DFT results

Task: estimate the r²SCAN+rVV10 result for K2BiGaI6 (R3).
Answer: distance to the convex hull 78 meV per atom, crystal binding energy relative to isolated atoms 2.53 eV per atom, ρ$_{calc}$ 4.29 g/cm^3 and E$_{form}$ (SOC) -0.882 eV per atom

Q: What does r²SCAN + spin-orbit coupling give for negative charge carriers (e⁻) in Ag$_{2}$HgGeTe$_{2}$S$_{2}$ (Fmm2, no. 42) (remark: The undoped crystal's own electrons and holes change the coefficient by 10 μV/K or more up to 10¹⁸ per cm³ at 300 K, up to 10¹⁹ at 600 K and up to 10²⁰ at 900 K, and the second set's often at heavier doping and lower temperature too. Those values hang on the overlap, and on giving electrons and holes the same relaxation time. r2SCAN can close a real gap. HSE06 gives these bands a gap of 0.43 eV)?
A: The maximum PF/τ at room temperature is 3.4 ×10¹⁰ W/(m K² s), the maximum PF/τ at 600 K is 12 ×10¹⁰ W/(m K² s) and the maximum PF/τ at 900 K is 24 ×10¹⁰ W/(m K² s).

Q: What does r²SCAN with HSE06 band edges give for a C-for-N substitution in Mg$_{3}$MoN$_{4}$ (Pmn2$_{1}$, no. 31) (site 4b at 0.23 0.68 0.6, in equilibrium with the phases into which the crystal would decompose)?
A: The formation energy E$_{f}$ of the defect with charge +1 for a Fermi level at the top of the valence band is 2.29 eV, the formation energy E$_{f}$ of the defect with charge 0 for a Fermi level at the top of the valence band is 3.27 eV and the formation energy E$_{f}$ of the defect with charge -1 for a Fermi level at the top of the valence band is 4.99 eV.

Task: estimate the SevenNet-0 (machine-learned potential) result for NbAu3 (Pmmn).
Answer: min. optical phonon freq. at Γ (imag. as negative) 49.99 cm-1

Q: What does DFT-r2SCAN give for La2Mg4CoCu (Amm2)?
A: The G is 25.6 GPa, the elastic modulus (E) is 64.7 GPa, the Poisson's ratio ν is 0.27, the ρ$_{calc}$ is 4.50 g/cm^3, the bulk modulus is 46.1 GPa and the universal anisotropy index A^U is 1.1.

Task: estimate the DFT-r2SCAN result for YRhSi$_{3}$ (I4mm, no. 107).
Answer: Y-4d N(E$_{F}$) per eV per Y atom 0.28, Rh-4d N(E$_{F}$) per eV per Rh atom 0.25 and Si-3p N(E$_{F}$) per eV per Si atom 0.21

Task: estimate the DFT-r2SCAN result for the Y$_{2}$Pt(100) surface (Pnma, no. 62) (Y-terminated, with Y beneath).
Answer: vacuum work function 2.8 eV

Task: estimate the r²SCAN+rVV10 result for Cs$_{4}$NaNp$_{3}$Se$_{8}$ (R$\bar{3}$m, no. 166).
Answer: total DOS at the Fermi energy calculated with SOC 0.35 per eV per atom